Calculated properties

According to r2SCAN+DMFT at 600 K with U = 5 eV, paramagnetic, NiMg3O4 in Pm-3m (u: 5.0, double counting: following, bands: r2scan, kelvin: 600) has a paramagnet's gap by DMFT of 3.0 eV, a paramagnet's largest lasting local moment along one axis by DMFT of 1.80 μB and a largest instantaneous local moment along one axis by DMFT of 1.85 μB. At the PBEsol + spin-orbit coupling level, Al4IrGe in I4_1/amd shows a phonon energy below which half of the resistivity at 77 K lies of 12 meV. According to r2SCAN, Ir7Mn4Ge6 in Im-3m has a shear modulus of 86 GPa and a Young's modulus of 225 GPa. At the r2SCAN+U level, NbMnLaSrO6 in Pc shows a mean Bader charge (Sr) of 1.62 e, a mean Bader charge (La) of 2.16 e, a mean Bader charge (Mn) of 1.55 e, a mean Bader charge (Nb) of 2.81 e and a mean Bader charge (O) of -1.36 e. According to r2SCAN, Ga4Cu3RuCa2 in P-4m2 has a states at the Fermi level per eV per atom of its element (Ca 3d) of 0.29, a states at the Fermi level per eV per atom of its element (Ru 4d) of 0.68, a states at the Fermi level per eV per atom of its element (Cu 3d) of 0.086, a states at the Fermi level per eV per atom of its element (Ga 4s) of 0.050 and a states at the Fermi level per eV per atom of its element (Ga 4p) of 0.40. In experiments on AuCsI3 (I4/mmm), the band gap is 1.31 eV (mixed-valence double perovskite, direct). At the G0W0 from PBE level, mixed-valence perovskite AuCsI3 (r2SCAN+rVV10 optimized structure) shows a calculated band gap of 0.8 eV. According to PBEsol, Ga5PdSc in P4/mmm (remark: without LO-TO splitting) has a top optical phonon of 247 cm-1. According to r2SCAN+rVV10, SrSn3S4 in Pm has an energy of formation of -1.0 eV/atom. When CdAl2O4 (cubic) is measured, the formation enthalpy is -1916.9 kJ/mol (298 K). According to optB88-vdW, CdAl2O4 in P-42m (remark: doubtful: it includes the strain energy of another functional's geometry) has an energy of formation of -2.6 eV/atom. According to HSE06 + spin-orbit coupling, holes in Nb3Sb2Te5 in I-43m has a Seebeck coefficient at 600 K (doping 1e+18 per cm³) of 709 μV/K, a Seebeck coefficient at 600 K (doping 1e+19 per cm³) of 511 μV/K, a Seebeck coefficient at 600 K (doping 1e+20 per cm³) of 313 μV/K and a Seebeck coefficient at 600 K (doping 1e+21 per cm³) of 125 μV/K. According to r2SCAN, Mo2HfC3 in P-3m1 has a volume of 11 Å³/atom. According to r2SCAN, ordered ZrSe1.5S0.5 in Pmn2_1 (remark: signs depend on the cell's orientation) has a second-harmonic coefficient (d33) of 26.1 pm/V, a second-harmonic coefficient (d32) of -11.4 pm/V and a second-harmonic coefficient (d31) of -10.4 pm/V.